Formula & Symmetry & Theory & p-type carrier mobility at 600 K computed with AMSET [cm2/V·s] & (S²σ)_max for hole doping (AMSET, T = 600 K) [μW/(cm K²)] & p-type Seebeck coefficient S (10¹⁹ cm⁻³, 600 K, AMSET) [uV/K] & Peak p-type ZT at 600 K with an assumed lattice thermal conductivity & Hole mobility μ_h at 600 K along the second-highest-mobility axis (AMSET) [cm2/V·s] & Inverse hole lifetime due to polar phonons in the impurity-free crystal at 600 K [per ps] \\
\hline
Au₂InGaTe₄ & Pccm, #49 & AMSET without the carriers' screening of phonons (r2SCAN's bands fitted to HSE06's, with spin-orbit coupling) & 10 & 18.6 & 515 & 0.77 & 8 & 97.7 \\
AgAlSnSe₄ & I-4, #82 & AMSET without the carriers' screening of phonons (r2SCAN's bands fitted to HSE06's, with spin-orbit coupling) & 5 & 7.5 & 478 & 0.34 & 5 & 214.9 \\